La4Pb3 in I-43d | r2SCAN meta-GGA | average Bader volume per La atom 26.9 Å^3 | average Bader volume per Pb atom 45.8 Å^3
K3ErSi3O8(OH)2 in Pnma, interstitial Si | r2SCAN with HSE06 band edges (remark: further charges may be stable) | 0–0 transition energy for hole capture starting from charge state +1 3.60 eV | E$_{rel}$ (h⁺ capture at q = +1) 1.20 eV | mean phonon energy of the q → q + 1 hole-capture transition with q = +1 81 meV | HR factor S, lower limit (h⁺ capture, charge state +1) 14.8 | classical barrier height E$_b$ for nonradiative h⁺ capture at q = +1 1.20 eV | emission maximum assuming radiative hole capture by a center of charge +1 2.40 eV
Ac$_2$NbVO$_6$ in R-3 | HSE06 hybrid DFT | max. abs. magnetic moment per V atom (within atomic spheres) 2.12 μ_B | max. abs. magnetic moment per Nb atom (within atomic spheres) 0.39 μ_B
YTi$_3$B$_8$ in P6/mmm, spin-orbit: if heavy | r2SCAN meta-GGA | ρ(300 K) for 8 nm × 8 nm wire (r2SCAN, SOC-corrected where applicable) 23.1 μΩ·cm
SrMgO$_2$ in P3$_1$21 | SevenNet-0 (machine-learned potential) | lowest optical-branch frequency at the BZ center (negative for an imaginary mode) 55.36 cm⁻¹
Ca$_2$ZnSb$_2$ in Cmc2$_1$ | r2SCAN+rVV10 | bulk modulus divided by modulus of rigidity 1.62 | speed of sound (longitudinal) 3.96 km s⁻¹ | speed of sound (transverse waves) 2.31 km s⁻¹ | average sound speed v$_{avg}$ 2.56 km s⁻¹ | θ$_D$ 252 K | κ$_{min}$ 0.52 W/(m·K)
NaCdAs in Pnma, Cd-on-As antisite defect | HSE06 hybrid DFT | trap level E$_t$ − E$_v$ (+/0) 0.23 eV | donor ionization energy (+/0) 0.00 eV
Ti2IrAl3 in P63/mmc | r2SCAN meta-GGA | local magnetic moment on Ti 0.91 μ_B | local magnetic moment on Ir 0.09 μ_B
W$_2$Co$_3$Al in Cmmm, at the lattice parameters of Ti$_2$Co$_3$Al | r2SCAN meta-GGA (remark: without LO-TO splitting) | highest Γ-point phonon frequency 359 cm⁻¹
Bi$_4$SeTe$_5$ in C2/m | SevenNet-0+D3(BJ) (machine-learned potential) | V/N 32.6 Å³/atom
Y$_6$CoTe$_5$ in C2/m | r2SCAN+rVV10 | 4d-projected local density of states at the Fermi level per eV per yttrium atom 0.30 | 3d-projected local density of states at the Fermi level per eV per cobalt atom 0.19 | 5s-projected local density of states at the Fermi level per eV per tellurium atom 0.002 | 5p-projected local density of states at the Fermi level per eV per tellurium atom 0.033
VNiPt in Pmmm | r2SCAN meta-GGA | average V Bader charge 1.19 e | average Ni Bader charge -0.25 e | average Pt Bader charge -0.94 e
Sr$_2$Pd$_3$ in Immm | r2SCAN meta-GGA | position of the reflectivity dip 730 nm | reflectance at the local minimum of the reflection spectrum 44 %
Cr$_2$Re$_4$O$_{16}$(O$_2$)·12H$_2$O in P-1 | r2SCAN+rVV10 | maximum atomic magnetic moment μ$_{max}$ 2.30 μ_B | spontaneous magnetization 0.00 T | magnetic energy difference ΔE = E$_{other}$ − E$_{FM}$ (lowest-energy other order) -13.2 meV per magnetic atom
K$_2$CuVCl$_6$ in C2 | r2SCAN+U+rVV10 shifted to the HSE06 gap | n(589 nm) at 3° from c 2.07 | index of refraction for b-polarized light (589 nm) 2.10 | n(589 nm) nearly ⊥ bc 3.52
double perovskite LiSr2ReO6 in Fm-3m | r2SCAN meta-GGA | E$_f$ -2.57 eV atom⁻¹
KNa2CuO2 in I4/mmm | SevenNet-l3i5 (machine-learned potential) | V/N 17.2 Å³/atom
Nb$_5$O$_2$ in I4/mmm | rVV10 | E$_f$ -1.06 eV atom⁻¹
Mg$_2$Zr$_2$Rh$_3$ in R-3m | r2SCAN meta-GGA (remark: metallic, and in good metals electrons carry most of the heat) | bulk modulus divided by modulus of rigidity 2.52 | speed of sound (longitudinal) 4.95 km s⁻¹ | speed of sound (transverse waves) 2.52 km s⁻¹ | average sound speed v$_{avg}$ 2.82 km s⁻¹ | θ$_D$ 319 K | κ$_{min}$ 0.80 W/(m·K)
Rb$_4$LaY$_3$Te$_8$ in R-3m | r2SCAN+rVV10 | E$_f$ -1.68 eV atom⁻¹
non-crystalline Si-La-Al-O (cation ratio Si:La:Al = 52:35:13) | r2SCAN+rVV10 (remark: a learned potential made the glass) | specific mass 4.11 g/cm^3
Tl2CaFeCl6 in P21/c | r2SCAN+U+rVV10 | Cl 3p-band center vs. VBM (occupied states) -2.37 eV
Fd-3m C(100) on Cmce Bi2TeO6(010) | r2SCAN+rVV10 | shortest interatomic distance across the interface 1.22 angstrom
NaCuTiS$_3$ in Pnma, Mn substituting for Cu | r2SCAN with HSE06 band edges (remark: further charges may be stable) | number of unpaired electrons (q = +1) 5 | number of unpaired electrons (q = 0) 4
BaGaAsO in P6$_3$mc | r2SCAN meta-GGA | Ga NQCC (absolute value) 20.9 MHz | highest-frequency Ga NQR line 10.5 MHz | EFG V$_{zz}$ (As) -16.3 ×10²¹ V/m² | asymmetry parameter of the electric field gradient at As 0.00 | As NQCC (absolute value) 123 MHz | highest-frequency As NQR line 61.3 MHz
SrRh4Sb2 in P42/mnm | r2SCAN+rVV10 | volumetric mass density 9.40 g/cm^3 | energy above the convex hull of competing phases 25 meV atom⁻¹ | atomization energy per atom 4.95 eV atom⁻¹ | DOS(E$_F$) 0.64 per eV per atom
Ba$_3$SrGe$_2$O$_8$ in P-3m1, valence-band holes | HSE06+SOC (remark: The holes are so heavy that they may hop rather than move in bands, which the calculation assumes) | 300 K Seebeck coefficient when doped to 1e+18 carriers per cubic centimeter 742 μV/K | 300 K Seebeck coefficient when doped to 1e+19 carriers per cubic centimeter 544 μV/K | 300 K Seebeck coefficient when doped to 1e+20 carriers per cubic centimeter 348 μV/K | 300 K Seebeck coefficient when doped to 1e+21 carriers per cubic centimeter 167 μV/K
Rh$_7$IrAl$_8$ in Pm-3m | r2SCAN meta-GGA | bulk elastic modulus 220 GPa
V5Ru2 in C2/m | r2SCAN meta-GGA (remark: metallic, and in good metals electrons carry most of the heat) | bulk modulus divided by modulus of rigidity 2.27 | speed of sound (longitudinal) 6.87 km s⁻¹ | speed of sound (transverse waves) 3.62 km s⁻¹ | average sound speed v$_{avg}$ 4.05 km s⁻¹ | θ$_D$ 511 K | κ$_{min}$ 1.4 W/(m·K)
TlCeCoF$_6$ in P-31c | HSE06 hybrid DFT | computed bandgap energy 4.11 eV
In2SeS2 in I41md | r2SCAN meta-GGA | net spin moment 0.00 μ_B/atom
Ta$_2$Pt$_3$S$_8$ in Pbam | r2SCAN meta-GGA | EFG V$_{zz}$ (Ta) -16.0 ×10²¹ V/m² | asymmetry parameter of the electric field gradient at Ta 0.71 | Ta NQCC (absolute value) 1229 MHz | highest-frequency Ta NQR line 249 MHz